Calculated properties

| Formula | Space group | Case | Theory | Remark | Result | expt. |
|---|---|---|---|---|---|---|
| orthorhombic Nd₂Ir₂O₇ | #36 | - | r2SCAN meta-GGA | - | volume 12.8 Å³ per atom | - |
| monoclinic Na₃Pa₂PuTe₆ | #12 | - | r2SCAN+rVV10 | - | mean Bader basin volume (Na) 10.0 Å³; mean Bader basin volume (Pa) 24.2 Å³; mean Bader basin volume (Pu) 23.9 Å³; mean Bader basin volume (Te) 46.4 Å³ | - |
| trigonal Zr₃TiC₂Ge₂ | #156 | - | r2SCAN meta-GGA | - | bulk modulus 153 GPa | - |
| monoclinic Y₃Se₄ | #12 | - | r2SCAN+rVV10 | metallic, and in good metals electrons carry most of the heat | bulk over shear modulus 1.49; longitudinal sound speed 4.39 km/s; transverse sound speed 2.61 km/s; mean sound speed 2.89 km/s; Debye temperature 287 K; minimum lattice thermal conductivity 0.60 W/(m K) | - |
| Si-III | - | under biaxial strain of +1% in the (110) plane | SCC-DFTB (tight binding) | - | lowest optical phonon at the zone centre (negative if imaginary) 171.4 cm⁻¹ | - |
| tetragonal Os₂PO₅ | #141 | - | SCAN+rVV10 | - | density of states within about 0.4 eV of the Fermi level 0.081 states/eV per atom | - |
| GaAl7As8 | Pmm2 | - | PET-OMAD-S (machine-learned potential) | - | volume 22.9 Å³ per atom | - |
| TaNiRh | P63/mmc | - | r2SCAN meta-GGA | - | mean Bader charge (Ta) 1.47 e; mean Bader charge (Ni) -0.65 e; mean Bader charge (Rh) -0.83 e | - |
| orthorhombic Cu₅AuGe | #65 | - | r2SCAN meta-GGA | - | permittivity at 633 nm (ε1) -12; permittivity at 633 nm (ε2) 14 | - |
| orthorhombic ScPdGa₂ | #62 | - | r2SCAN meta-GGA | - | volume 16.7 Å³ per atom | - |
| monoclinic Cr₃Ga₄ | #12 | - | r2SCAN meta-GGA | - | energy of formation -0.07 eV per atom | - |
| amorphous 76ZnO-24HfO₂ (mol%) | - | - | r2SCAN+rVV10 | a learned potential made the glass | density 6.67 g/cm³ | - |
| α-GeTe | #160 | under biaxial strain of +0.5% in the (0001) plane | DD-r2SCANH | - | calculated band gap 0.72 eV | unstrained GeTe (R3m): optical gap 0.5 eV |
| tetragonal AgCu₂MnS₄ | #121 | T = 300 K | r2SCAN meta-GGA | - | frequency below which heat is carried (50%) 29 cm-1; frequency below which heat is carried (90%) 112 cm-1 | - |
| orthorhombic In₃O₂F₅ | #62 | - | r2SCAN meta-GGA | - | mean Bader charge (In) 2.13 e; mean Bader charge (O) -1.26 e; mean Bader charge (F) -0.77 e | - |
| hexagonal Sc₅Pb₃ | #193 | - | r2SCAN meta-GGA | - | mean Bader charge (Sc) 1.30 e; mean Bader charge (Pb) -2.16 e | - |